Calculated properties

crystal  symmetry  system  functional  result
PbMnCl4  I41/amd  -  r²SCAN+U+rVV10  size of the spin moment per manganese atom with spin-orbit interaction included 4.31 μ_B
ErIr3B2  P6/mmm  -  r²SCAN  imaginary part of the interband dielectric function at 0.5 eV 59; imaginary part of the interband dielectric function at 0.75 eV 40; imaginary part of the interband dielectric function at 1 eV 24; imaginary part of the interband dielectric function at 1.25 eV 21; imaginary part of the interband dielectric function at 1.5 eV 19; imaginary part of the interband dielectric function at 2 eV 17
La10US16  P-4  -  r²SCAN  number of 3p electrons per sulfur atom in filled states 4.6; barycentre of the filled part of the S 3p band referenced to the Fermi energy -4.25 eV
KNd2NbO6  C2/m  temperature: 300 K  r²SCAN  κ_L along a in a single 100 nm grain 2.9 W/m·K; lattice contribution to the thermal conductivity along b within one grain of size 100 nm 3.5 W/m·K; κ_L along c in a single 100 nm grain 2.4 W/m·K
AuGaTe2  I-42d  -  r²SCAN+rVV10  V/N 29.6 A^3/atom
WMnFeGa  F-43m  -  TPSS  density of electronic states g(E) within roughly 0.4 eV on either side of the Fermi level 0.302 states/eV per atom
Li3MnRhO6  C2  -  r²SCAN+U  d_NN(Mn–O) 1.90 angstrom; d_NN(Rh–O) 1.93 angstrom; d_NN(Li–O) 1.99 angstrom
CH2ClI  Pna21  -  r²SCAN+D4  hole eff. mass (directional harmonic avg.) 2.711 mₑ
NaCaSbO4  P4122  -  r²SCAN  V/N 14.4 A^3/atom
K2CdGe  Cmcm  on the lattice of K2CdSn  GGA-PBEsol  Hill-averaged shear modulus G_H 6.27 GPa; E_VRH 15.16 GPa; ν (Hill average) 0.209; polycrystalline longitudinal sound velocity 2.385 km s⁻¹; aggregate shear-wave velocity V_S 1.447 km s⁻¹; elastic-constant Debye temperature T_D 143.5 K
Pd6AuSn2  C2/m  -  r²SCAN  number of 4d electrons per palladium atom in filled states 9.4; barycentre of the filled part of the Pd 4d band referenced to the Fermi energy -2.80 eV; number of 5d electrons per gold atom in filled states 9.7; barycentre of the filled part of the Au 5d band referenced to the Fermi energy -4.54 eV; number of 5s electrons per tin atom in filled states 1.4; barycentre of the filled part of the Sn 5s band referenced to the Fermi energy -8.17 eV
CoRh3  Pm-3m  -  r²SCAN  V/N 13.3 A^3/atom
UCo2Ge2  I4/mmm  -  r²SCAN  net spin moment 0.79 μB/atom
Ga2TaAsO8  Cmmm  -  HSE  heat of formation -1.96 eV/atom
GdLuTi4Ir4  P4/nmm  SL with (m, n) = (2, 2)  HSE  net spin moment 0.88 μB/atom
PbGe2Si5  Pmm2  -  r²SCAN  V/N 22.8 A^3/atom
Ba2GdFeO6  Fm-3m  -  r²SCAN+U  computed minimum direct band gap 0.85 eV
MgAl2O4 spinel  -  (100) slab  r²SCAN+rVV10  VBM depth below vacuum 6.54 eV
Mg5Rh3  Cmmm  -  r²SCAN  Re ε_r at 633 nm wavelength -8.9; dielectric loss factor ε″ at 633 nm wavelength 17
PtAu2  P-3m1  -  r²SCAN  Re ε_r at 633 nm wavelength -12; dielectric loss factor ε″ at 633 nm wavelength 16
Mg2Co5ZnB2  P4/mbm  -  r²SCAN  g(E_F) 0.39 per eV per atom
PbSnTe2  R-3m  temperature: 600, bands: hse06, doping: 19  Boltzmann transport at a constant relaxation time (r²SCAN's bands fitted to HSE06's, with spin-orbit coupling)  thermopower at 600 K for 10¹⁹ cm⁻³ hole doping within the constant scattering time approximation 221 μV/K; conductivity mass of holes (p = 10¹⁹ cm⁻³, T = 600 K) 0.09 mₑ; N_v*K* (p-type, 10¹⁹ cm⁻³, 600 K) 8.5; maximum p-type power factor at 600 K (τ = 10 fs) 113.8 μW/(cm K²); doping-optimized p-type power factor along the most favorable axis at 600 K for a 10 fs scattering time 117.6 μW/(cm K²); ratio of the maximum p-type power factor along the best axis to the worst-axis power factor at the same carrier concentration and 600 K 1.1
CaMnGaO4  Pmc21  -  r²SCAN+U  computed minimum direct band gap 0.80 eV
tetragonal CuGaTe2(110)/cubic CdSe(110)  -  -  r²SCAN+rVV10 with dielectric-dependent hybrid r²SCAN band edges  VBM of CuGaTe2 relative to CdSe 1.38 eV